compound & space group & theory & E_surf for the lowest-energy termination of the most easily formed face [J/m^2] & Φ (lowest-energy face, lowest-energy termination) [eV] \\
\hline
tetragonal ThMn2Si2 & I4/mmm & r²SCAN & 1.26 & 4.06 \\